Calculations on orthorhombic RbSb (P2<sub>1</sub>2<sub>1</sub>2<sub>1</sub>, orthorhombic) with r2SCAN+rVV10 yield a slope of E<sub>g</sub> versus pressure of 64.4 meV/GPa, a theoretical dE_g/d ln V of -0.95 eV, a theoretical a<sub>V</sub> (lowest direct gap) of -0.95 eV and a bulk modulus −V(∂P/∂V) of 14.7 GPa.

With DFT-r2SCAN, we obtain for monoclinic BaTi<sub>2</sub>F<sub>10</sub> (C2/c, monoclinic) a slope of E<sub>g</sub> versus pressure of 41.0 meV/GPa, a theoretical dE_g/d ln V of -2.12 eV and a bulk modulus −V(∂P/∂V) of 51.7 GPa.

With r2SCAN+U, we obtain for perovskite NaFeF<sub>3</sub> a slope of E<sub>g</sub> versus pressure of 29.7 meV/GPa, a theoretical dE_g/d ln V of -2.09 eV, a theoretical a<sub>V</sub> (lowest direct gap) of -2.09 eV, a volume scaling exponent of the magnetic moment of 0.04 and a bulk modulus −V(∂P/∂V) of 70.3 GPa.

Calculations on cubic InAl<sub>3</sub>P<sub>4</sub> (P-43m, cubic) with DFT-r2SCAN yield a slope of E<sub>g</sub> versus pressure of -13.9 meV/GPa, a theoretical dE_g/d ln V of 1.18 eV, a theoretical a<sub>V</sub> (lowest direct gap) of 1.18 eV and a bulk modulus −V(∂P/∂V) of 84.6 GPa.

Calculations on tetragonal SrAg<sub>2</sub>V<sub>4</sub>O<sub>12</sub> (P4/nbm, tetragonal) with DFT-r2SCAN yield a slope of E<sub>g</sub> versus pressure of -69.0 meV/GPa, a theoretical dE_g/d ln V of 4.09 eV, a theoretical a<sub>V</sub> (lowest direct gap) of 4.09 eV and a bulk modulus −V(∂P/∂V) of 59.3 GPa.

Calculations on Sr2CrRuO6 (C2/m, No. 12) with r2SCAN+U yield a slope of E<sub>g</sub> versus pressure of -13.5 meV/GPa, a theoretical dE_g/d ln V of 2.43 eV, a theoretical a<sub>V</sub> (lowest direct gap) of 1.01 eV, a volume scaling exponent of the magnetic moment of 0.50 and a bulk modulus −V(∂P/∂V) of 179 GPa.

Calculations on hexagonal HgO with r2SCAN+rVV10 yield a slope of E<sub>g</sub> versus pressure of -68.1 meV/GPa, a theoretical dE_g/d ln V of 3.13 eV, a theoretical a<sub>V</sub> (lowest direct gap) of 2.58 eV and a bulk modulus −V(∂P/∂V) of 46.0 GPa. Measurements on HgO (Pnma) find a bulk modulus of 44 GPa.

With r2SCAN+rVV10, we obtain for monoclinic Sn(BF<sub>4</sub>)F (Cc, monoclinic) a slope of E<sub>g</sub> versus pressure of -88.3 meV/GPa, a theoretical dE_g/d ln V of 1.54 eV, a theoretical a<sub>V</sub> (lowest direct gap) of 0.58 eV and a bulk modulus −V(∂P/∂V) of 17.4 GPa.